Computed values

DFT-r2SCAN gives Ca3Pd2Ga2 (Pbcm) a unit cell volume of 630.8 Å³ and a number of atoms in the cell of 28.

DFT-r2SCAN gives hexagonal AlNbO3 (#187) a unit cell volume (5 atoms) of 50.95 Å³.

rigid-ion Morse (force field) gives tetragonal BaSrTi2O6 (#123) a unit cell volume of 124.5 Å³ and a number of atoms in the cell of 10.

DFT-PBE predicts that tetragonal Ga2AlN3 (#119) has a unit cell volume of 136.6 Å³ and a number of formula units Z of 2.

r²SCAN+rVV10 predicts that trigonal Ti2SSeTe2 (#156) has a unit cell volume of 145.6 Å³, a number of atoms in the cell of 6 and a volume per atom of 24.26 Å³.

MACE-MPA-0 (machine-learned potential) predicts that trigonal Ta2Cr3C2N3 (#156) has a unit cell volume (10 atoms) of 95.52 Å³.

DFT-r2SCAN predicts that Hf6FeTeS (P-6) (remark: doubtful) has a unit cell volume (Z = 1) of 169.8 Å³.

PET-OMat-S (machine-learned potential) gives MnFeAu4Pd3 (P1) a unit cell volume of 144.7 Å³ and a number of atoms in the cell of 9.

DFT-PBE predicts that tetragonal CoRu3AgCd3 (#99) has a unit cell volume (Z = 1) of 133.6 Å³ and a volume per atom of 16.70 Å³.

DFT-PBE predicts that InGa2AlAs4 (Cm) has a unit cell volume (16 atoms) of 401.7 Å³.

DFT-PBEsol predicts that body-centered cubic Na has a unit cell volume of 72.66 Å³ and a number of atoms in the cell of 2.

DFT-r2SCAN gives Ta2Ir5Si (Cmc21) a unit cell volume of 2392 Å³ and a number of formula units Z of 20.

r²SCAN+D3(BJ) gives skippenite (Bi2Se2Te) (#166) a unit cell volume (hexagonal axes, Z = 3) of 462.4 Å³.

rigid-ion Morse (force field) predicts that hexagonal Cu2ScAlO4 (#187) has a unit cell volume of 181.3 Å³, a number of formula units Z of 2 and a volume per atom of 11.33 Å³.

GFN1-xTB (tight binding) gives diamond cubic Si a unit cell volume of 175.9 Å³, a number of atoms in the cell of 8 and a volume per atom of 21.98 Å³.

DFT-r2SCAN predicts that rhombohedral NaCuNb2O6 (#146) has a unit cell volume (hexagonal axes, 30 atoms) of 343.5 Å³.

DFT-r2SCAN gives rhombohedral PdCrO2 (#166) a unit cell volume (hexagonal axes, 12 atoms) of 133.9 Å³.

DFT-r2SCAN predicts that monoclinic Cu11O6 (#12) has a unit cell volume (Z = 2) of 432.8 Å³.

PET-OMat-S (machine-learned potential) gives SnGe3 (P-3m1) a unit cell volume of 216.2 Å³ and a number of atoms in the cell of 8.

rigid-ion Morse (force field) predicts that α-quartz SiO2 (P3221) has a unit cell volume of 114.1 Å³ and a number of atoms in the cell of 9.

r²SCAN+rVV10 predicts that tetragonal Mg4P2IBr (#121) has a unit cell volume of 448.8 Å³ and a number of formula units Z of 2.

r²SCAN+rVV10 predicts that FeSi-type CrSi has a unit cell volume of 97.92 Å³ and a number of formula units Z of 4.

r²SCAN+rVV10 gives monoclinic K2SbAs3Te2 (#11) a unit cell volume of 530.4 Å³, a number of atoms in the cell of 16 and a volume per atom of 33.15 Å³.

DFT-PBEsol gives trigonal Ni6AuCu2Sn3 (#164) a unit cell volume (12 atoms) of 159.6 Å³.